Computed values

Compound; Space group; Method; Lightness (L*); a* coordinate in CIELAB color space; CIE 1976 b* coordinate; CIELAB chroma C*
ErIr3B2; P6/mmm; r2SCAN; 80; -4; 9; 10
Ca6ZnAl; I4/mmm, No. 139; r2SCAN; 85; -1; 21; 21
Ca2Sc2Sb2P; I4/mmm, No. 139; r²SCAN+rVV10; 67; 3; -7; 8
Y2Cu2Al; Immm; r2SCAN; 84; -2; 16; 16
Hg2UF6; P-31m; r²SCAN+rVV10; 37; -1; -19; 19
LaIr3P; I4mm, No. 107; r2SCAN; 78; 3; 4; 5
MgPdPt; P63/mmc, No. 194; r2SCAN; 80; -2; 2; 3
HfCoSi3; Cmmm; r2SCAN; 75; 0.00; 1; 1
ScCo4Ga3; P4/mmm; r2SCAN; 75; 0.00; 2; 2
Ca4ZrPd5; P4/mmm, No. 123; r2SCAN; 83; 0.00; 16; 16
HfIr7; Fm-3m, No. 225; r2SCAN; 86; -3; 6; 7
HfTi2; Cmcm; r2SCAN; 81; 2; 1; 2
MgAg4; Immm, No. 71; r2SCAN; 94; 0.00; 6; 6
Pd6Cu5Au; Cmmm; r2SCAN; 82; 1; 4; 4
BaPtAu3; P63/mmc, No. 194; r2SCAN; 73; 0.00; 2; 2
Pd5Zn2As; Pbam, No. 55; r2SCAN; 81; -2; 6; 6